First-principles data

crystal & space group & functional & result \\
\hline
Pd5In2Ge & Pbam & r2SCAN meta-GGA & per-atom electron population of the occupied Pd(4d) states 9.3; E$_{F}$-referenced center of mass of the occupied Pd 4d partial DOS -3.24 eV; per-atom electron population of the occupied In(5s) states 1.1; E$_{F}$-referenced center of mass of the occupied In 5s partial DOS -6.51 eV; per-atom electron population of the occupied In(5p) states 2.0; E$_{F}$-referenced center of mass of the occupied In 5p partial DOS -3.77 eV \\
Ce$_{2}$Sc$_{2}$Si$_{2}$O & I4/mmm & r2SCAN meta-GGA & per-atom electron population of the occupied Ce(5d) states 2.1; E$_{F}$-referenced center of mass of the occupied Ce 5d partial DOS -2.07 eV; per-atom electron population of the occupied Ce(4f) states 1.1; E$_{F}$-referenced center of mass of the occupied Ce 4f partial DOS -0.37 eV; per-atom electron population of the occupied Sc(3d) states 1.7; E$_{F}$-referenced center of mass of the occupied Sc 3d partial DOS -2.99 eV \\
PdAu$_{3}$Zn$_{4}$ & Pmma & r2SCAN meta-GGA & per-atom electron population of the occupied Pd(4d) states 9.6; E$_{F}$-referenced center of mass of the occupied Pd 4d partial DOS -3.14 eV; per-atom electron population of the occupied Au(5d) states 9.8; E$_{F}$-referenced center of mass of the occupied Au 5d partial DOS -5.17 eV; per-atom electron population of the occupied Zn(3d) states 10; E$_{F}$-referenced center of mass of the occupied Zn 3d partial DOS -7.80 eV \\
Ca$_{2}$ZnIn$_{2}$ & C2/m & r2SCAN meta-GGA & per-atom electron population of the occupied Zn(3d) states 10; E$_{F}$-referenced center of mass of the occupied Zn 3d partial DOS -7.32 eV; per-atom electron population of the occupied In(5s) states 1.5; E$_{F}$-referenced center of mass of the occupied In 5s partial DOS -5.40 eV; per-atom electron population of the occupied In(5p) states 3.1; E$_{F}$-referenced center of mass of the occupied In 5p partial DOS -1.71 eV \\
Ba2Ag2AsP & P-6m2 & r2SCAN+rVV10 & per-atom electron population of the occupied As(4p) states 4.7; As 4p-band center vs. VBM (occupied states) -2.40 eV; per-atom electron population of the occupied P(3p) states 4.6; P 3p-band center vs. VBM (occupied states) -2.44 eV \\
TlCu$_{2}$NbS$_{4}$ & Ama2 & r2SCAN meta-GGA & per-atom electron population of the occupied Tl(6s) states 2.0; Tl 6s-band center vs. VBM (occupied states) -4.84 eV; per-atom electron population of the occupied Tl(6p) states 0.7; per-atom electron population of the occupied Cu(3d) states 9.6; Cu 3d-band center vs. VBM (occupied states) -2.21 eV; per-atom electron population of the occupied Nb(4d) states 4.1 \\
Ni$_{2}$IrGe & P4/mmm & r2SCAN meta-GGA & per-atom electron population of the occupied Ge(4p) states 2.9; E$_{F}$-referenced center of mass of the occupied Ge 4p partial DOS -5.10 eV \\
Ba2RhZnN & P21/m & r2SCAN+rVV10 & per-atom electron population of the occupied N(2p) states 4.4; E$_{F}$-referenced center of mass of the occupied N 2p partial DOS -2.67 eV \\
Na$_{3}$Ce$_{2}$MnSe$_{6}$ & C2/m & r2SCAN+rVV10 & per-atom electron population of the occupied Ce(5d) states 2.0; per-atom electron population of the occupied Ce(4f) states 1.1; E$_{F}$-referenced center of mass of the occupied Ce 4f partial DOS -0.71 eV; per-atom electron population of the occupied Mn(3d) states 5.3; E$_{F}$-referenced center of mass of the occupied Mn 3d partial DOS -3.09 eV; per-atom electron population of the occupied Se(4p) states 4.8 \\
ordered Ni$_{3}$Ge$_{0.25}$Si$_{0.75}$ & P4/mmm & r2SCAN meta-GGA & per-atom electron population of the occupied Ni(3d) states 8.9; E$_{F}$-referenced center of mass of the occupied Ni 3d partial DOS -2.14 eV; per-atom electron population of the occupied Ge(4s) states 1.5; E$_{F}$-referenced center of mass of the occupied Ge 4s partial DOS -9.84 eV; per-atom electron population of the occupied Ge(4p) states 3.0; E$_{F}$-referenced center of mass of the occupied Ge 4p partial DOS -5.03 eV \\
Rh$_{2}$Zn$_{3}$Sn$_{2}$ & P6$_{3}$/mmc & r2SCAN meta-GGA & per-atom electron population of the occupied Rh(4d) states 8.7; E$_{F}$-referenced center of mass of the occupied Rh 4d partial DOS -2.51 eV; per-atom electron population of the occupied Zn(3d) states 10; E$_{F}$-referenced center of mass of the occupied Zn 3d partial DOS -7.44 eV; per-atom electron population of the occupied Sn(5s) states 1.5; E$_{F}$-referenced center of mass of the occupied Sn 5s partial DOS -7.63 eV \\
NbV$_{3}$Cr$_{4}$ & P4/mmm & r2SCAN meta-GGA & per-atom electron population of the occupied Nb(4d) states 4.4; E$_{F}$-referenced center of mass of the occupied Nb 4d partial DOS -2.27 eV; per-atom electron population of the occupied V(3d) states 3.9; E$_{F}$-referenced center of mass of the occupied V 3d partial DOS -1.54 eV; per-atom electron population of the occupied Cr(3d) states 5.2; E$_{F}$-referenced center of mass of the occupied Cr 3d partial DOS -1.65 eV \\
ScRu$_{5}$Ga$_{4}$ & P4/mmm & r2SCAN meta-GGA & per-atom electron population of the occupied Ga(4p) states 2.0; E$_{F}$-referenced center of mass of the occupied Ga 4p partial DOS -3.80 eV \\
CsLiSbCl$_{6}$ & P312 & r2SCAN+rVV10 & per-atom electron population of the occupied Cs(5p) states 6.0; Cs 5p-band center vs. VBM (occupied states) -7.43 eV; per-atom electron population of the occupied Sb(5s) states 1.7; Sb 5s-band center vs. VBM (occupied states) -8.84 eV; per-atom electron population of the occupied Sb(5p) states 2.0; per-atom electron population of the occupied Cl(3p) states 5.5 \\
ordered PdIn$_{0.75}$Al$_{0.25}$ & R3 & r2SCAN meta-GGA & per-atom electron population of the occupied Pd(4d) states 9.3; E$_{F}$-referenced center of mass of the occupied Pd 4d partial DOS -3.21 eV; per-atom electron population of the occupied In(5s) states 1.0; E$_{F}$-referenced center of mass of the occupied In 5s partial DOS -6.15 eV; per-atom electron population of the occupied In(5p) states 2.1; E$_{F}$-referenced center of mass of the occupied In 5p partial DOS -3.64 eV \\
K$_{6}$Na$_{15}$Tl$_{18}$H & Pm$\bar{3}$ & r2SCAN meta-GGA & per-atom electron population of the occupied H(1s) states 0.8; H 1s-band center vs. VBM (occupied states) -4.82 eV \\